zinc-blende gallium phosphide, (001)-plane biaxial strain: +2.4% by PBEsol -> Poisson's ratio (Hill average) 0.224, longitudinal speed of sound in a polycrystal 5.966 km/s, transverse speed of sound in a polycrystal 3.560 km/s, elastic Debye temperature 427.9 K [lab value: unstrained GaP (F-43m): Poisson's ratio 0.31 (single crystal), longitudinal speed of sound 6.3 km/s, transverse speed of sound 3.75 km/s; unstrained GaP (zincblende, F-43m): Debye temperature 456 K]
TaNbMo2 (P2/m) by PBEsol -> Poisson's ratio (Hill average) 0.348, longitudinal speed of sound in a polycrystal 5.384 km/s, transverse speed of sound in a polycrystal 2.597 km/s, elastic Debye temperature 342.6 K
CsCl-type LiAg (Pm$\bar{3}$m) by PBE -> Poisson's ratio (Hill average) 0.347
antiperovskite Sc3InN (Pm-3m) by PBEsol -> Poisson's ratio (Hill average) 0.193, longitudinal speed of sound in a polycrystal 6.788 km/s, transverse speed of sound in a polycrystal 4.188 km/s, elastic Debye temperature 532.2 K
half-Heusler ScNiSb by PBEsol -> Poisson's ratio (Hill average) 0.239, longitudinal speed of sound in a polycrystal 5.576 km/s, transverse speed of sound in a polycrystal 3.267 km/s, elastic Debye temperature 408.9 K
InAlPAs (Pmm2), -1.5% biaxial strain in the (001) plane by PBEsol -> Poisson's ratio (Hill average) 0.298, longitudinal speed of sound in a polycrystal 5.277 km/s, transverse speed of sound in a polycrystal 2.832 km/s, elastic Debye temperature 328.0 K
B1 barium sulfide by PBEsol -> Poisson's ratio (Hill average) 0.264, longitudinal speed of sound in a polycrystal 4.297 km/s, transverse speed of sound in a polycrystal 2.432 km/s, elastic Debye temperature 253.9 K
δ′-LiAl$_3$ by PET-OMAD-S (machine-learned potential) -> Poisson's ratio (Hill average) 0.215, longitudinal speed of sound in a polycrystal 7.115 km/s, transverse speed of sound in a polycrystal 4.285 km/s, elastic Debye temperature 560.0 K
periclase (magnesium oxide) by PBEsol -> Poisson's ratio (Hill average) 0.187, longitudinal speed of sound in a polycrystal 9.611 km/s, transverse speed of sound in a polycrystal 5.964 km/s, elastic Debye temperature 930.0 K [lab value: Poisson's ratio 0.18 (298 K), longitudinal speed of sound 9.709 km/s (rock salt, 293 K, Hill average of single-crystal constants, resonance), transverse speed of sound 6.051 km/s (rock salt, 298 K, Hill average from single-crystal constants, ultrasonic pulse), Debye temperature 946 K (limit as T approaches 0 K)]
Ca3NSb (Pm-3m), +1.6% uniaxial strain along [001] by PBEsol -> Poisson's ratio (Hill average) 0.163, longitudinal speed of sound in a polycrystal 5.830 km/s, transverse speed of sound in a polycrystal 3.701 km/s, elastic Debye temperature 429.8 K
cubic BaCl2 (Fm-3m) by LDA -> Poisson's ratio (Hill average) 0.341, longitudinal speed of sound in a polycrystal 3.891 km/s, transverse speed of sound in a polycrystal 1.914 km/s, elastic Debye temperature 205.1 K
sphalerite-type cadmium telluride by PBEsol -> Poisson's ratio (Hill average) 0.349, longitudinal speed of sound in a polycrystal 3.232 km/s, transverse speed of sound in a polycrystal 1.557 km/s, elastic Debye temperature 160.3 K [lab value: Poisson's ratio 0.41 (zincblende), longitudinal speed of sound 3.4 km/s (zincblende, 300 K), transverse speed of sound 1.7 km/s (zincblende, 300 K), Debye temperature 163 K (zinc blende, from elastic constants)]
ordered Mg$_{0.5}$Zn$_{0.5}$O (P$\bar{4}$m2), (100)-plane biaxial strain: +0.8% by PBEsol -> Poisson's ratio (Hill average) 0.350, longitudinal speed of sound in a polycrystal 6.605 km/s, transverse speed of sound in a polycrystal 3.173 km/s, elastic Debye temperature 465.1 K
K$_2$S (potassium sulphide) (Fm$\bar{3}$m) by PBEsol -> Poisson's ratio (Hill average) 0.290, longitudinal speed of sound in a polycrystal 4.277 km/s, transverse speed of sound in a polycrystal 2.326 km/s, elastic Debye temperature 242.0 K
zinc-blende AlAs (F-43m), at 4 GPa by PBEsol -> Poisson's ratio (Hill average) 0.302, longitudinal speed of sound in a polycrystal 6.044 km/s, transverse speed of sound in a polycrystal 3.219 km/s, elastic Debye temperature 383.8 K [lab value: AlAs (F-43m) at ambient pressure: longitudinal speed of sound 5.7 km/s (approximate, derived from GaAs/AlAs superlattice line frequencies with elastic model, along growth axis, Raman folded acoustic phonons); AlAs (sphalerite, F-43m) at ambient pressure: Debye temperature 417 K; AlAs (zincblende, F-43m) at ambient pressure: Poisson's ratio 0.26]